DFT results

r²SCAN+rVV10 run on rock-salt HoAs (100)/bcc W (100) interface finished: W_sep = 2.67 J/m², minimum distance across the interface d_min = 2.56 angstrom, contact potential across the interface = -0.455 eV
r²SCAN+rVV10 run on Sb (0001)/Mo2N (101) (anti-anatase structure) stack finished: W_sep = 1.21 J/m², work of adhesion W_ad (at most 2γ_metal) = 0.60 J/m², contact angle = 0 °, film–substrate separation = 2.25 angstrom
r²SCAN+rVV10 run on Pnma SrZrO3(010) on F-43m GaAs(100), fit 2 finished: W_sep = 1.33 J/m², minimum distance across the interface d_min = 1.88 angstrom, dipole-induced potential shift at the interface = -0.832 eV
r²SCAN+rVV10 run on hexagonal GaN (10-10)/monoclinic InTaO4 (010) interface finished: W_sep = 2.13 J/m², minimum distance across the interface d_min = 1.95 angstrom, dipole-induced potential shift at the interface = 0.545 eV
r²SCAN+rVV10 run on Pnma LaGaO3(001) on Pnnm CaBr2(010), fit 2 finished: W_sep = 0.879 J/m², minimum distance across the interface d_min = 2.25 angstrom, dipole-induced potential shift at the interface = -1.15 eV
r²SCAN+rVV10 run on hexagonal BaAg5 (10-10)/rock-salt HoS (100) interface finished: W_sep = 1.18 J/m², minimum distance across the interface d_min = 2.53 angstrom, contact potential across the interface = 1.73 eV
r²SCAN+rVV10 run on Pm-3m HfIr3(111) on P-3m1 Ti2O(01-11) finished: W_sep = 4.37 J/m², minimum distance across the interface d_min = 2.37 angstrom, contact potential across the interface = 1.34 eV
r²SCAN+rVV10 run on Cmcm ScGe2(010) on Fd-3m Ge(110) (remark: this method failed a lab check: work of separation) finished: W_sep = 2.03 J/m²
r²SCAN+rVV10 run on bcc Li (100)/cubic Sc3InN (110) interface, coincidence cell 4 finished: W_sep = 1.72 J/m², minimum distance across the interface d_min = 2.03 angstrom, contact potential across the interface = 0.0855 eV
r²SCAN+rVV10 run on fcc Cu (100)/orthorhombic Sr3Sn2O7 (100) interface (remark: this method failed a lab check: work of separation) finished: W_sep = 0.93 J/m²
r²SCAN+rVV10 run on hexagonal Zr5Ge3 (10-10)/orthorhombic LaGaO3 (100) interface (remark: this method failed a lab check: work of separation) finished: W_sep = 3.23 J/m²
r²SCAN+rVV10 run on Ag (111)/MgWO4 (010) (wolframite structure) stack (remark: this method failed a lab check: a work of adhesion's change between two substrates) finished: W_sep = 0.550 J/m², work of adhesion W_ad (at most 2γ_metal) = 0.553 J/m², contact angle = 124 °
r²SCAN+rVV10 run on Ag (111)/Mg2SiO4 (100) (olivine structure) stack (remark: this method failed a lab check: a work of adhesion's change between two substrates) finished: W_sep = 0.74 J/m², work of adhesion W_ad (at most 2γ_metal) = 0.74 J/m², contact angle = 114 °
r²SCAN+rVV10 run on ferroelectric orthorhombic ZrO2 (210)/hexagonal ZnO (11-20) interface finished: W_sep = 1.51 J/m², minimum distance across the interface d_min = 1.97 angstrom, dipole-induced potential shift at the interface = 0.30 eV
r²SCAN+rVV10 run on cubic TiN (100)/cubic NbC (100) interface finished: W_sep = 1.13 J/m², minimum distance across the interface d_min = 2.10 angstrom, contact potential across the interface = -0.844 eV
r²SCAN+rVV10 run on orthorhombic SrSn (010)/monoclinic AlWO4 (20-1) interface (remark: this method failed a lab check: work of separation) finished: W_sep = 1.37 J/m²